DFT results

## Co3H2 [I4/mmm, No. 139]
DFT (PBE) results
total spin moment: 0.00 μB per formula unit

## Sc2RhSb [Fm-3m, No. 225]
DFT (r2SCAN) results
total spin moment: 0.00 μB per formula unit

## ScAl2CON [R-3m, No. 166]
DFT (r2SCAN) results
total spin moment: 0.00 μB per formula unit

## TlAgCdSe2 [P-3m1, No. 164]
r2SCAN+rVV10 results
total spin moment: 0.00 μB per formula unit

## Ta4Cr2N3 [C2/m, No. 12]
DFT (r2SCAN) results
remark: another spin order may be lower
total spin moment: 3.53 μB per formula unit

## Cs8K8AgPb15Cl48 [P1, No. 1]
r2SCAN+rVV10 results
total spin moment: 0.00 μB per formula unit

## Ca3WO6 [P21/c]
hybrid DFT (HSE06) results
total spin moment: 0.00 μB per formula unit

## Sr3HfO5 [Fm-3m]
DFT (r2SCAN) results
total spin moment: 0.00 μB per formula unit

## CaBe(CO3)2 [I-42d, No. 122]
hybrid DFT (HSE06) results
total spin moment: 0.00 μB per formula unit

## Ni3Mg [I4/mmm]
DFT (r2SCAN) results
total spin moment: 1.49 μB per formula unit

## Li4BaTe3 [P4/mmm, No. 123]
HSEsol results
total spin moment: 0.00 μB per formula unit

## Hg4Se3S [Pmn21]
r2SCAN+rVV10 results
total spin moment: 0.00 μB per formula unit

## Cs2ZrSCl4 [P4/mmm]
DFT (r2SCAN) results
total spin moment: 0.00 μB per formula unit

## YInTe3 [Ama2, No. 40]
DFT (r2SCAN) results
total spin moment: 0.00 μB per formula unit

## LiInP2Se6 [C2]
HSE06+D3 results
total spin moment: 0.00 μB per formula unit

## Cs2Be17NiHf18SnTe17 [C2, No. 5]
r2SCAN+rVV10 results
total spin moment: 0.00 μB per formula unit

## Ti2Fe2RhSn [P-3m1, No. 164]
DFT (r2SCAN) results
remark: the magnetic order is undecided
total spin moment: 0.00 μB per formula unit

## Ca2Ni6Cu [R-3m, No. 166]
DFT (PBE) results
total spin moment: 1.4 μB per formula unit

## Fe3CoNi2Ge3 [Amm2, No. 38]
DFT (r2SCAN) results
remark: another spin order may be lower
total spin moment: 8.23 μB per formula unit

## K7CrSb4 [Pmn2_1, No. 31]
DFT (PBE) results
remark: another spin order may be lower
total spin moment: 1.00 μB per formula unit

## Sr3Ta2O8 [I4_1/a, No. 88]
DFT (r2SCAN) results
total spin moment: 0.00 μB per formula unit

## Sr11Co2Si10 [C2/m, No. 12]
DFT (PBE) results
total spin moment: 0.00 μB per formula unit

## Ba6Rh2Pt [P-31m]
DFT (r2SCAN) results
total spin moment: 0.91 μB per formula unit

## NaBiS2 [I41/amd]
DFT (r2SCAN) results
total spin moment: 0.00 μB per formula unit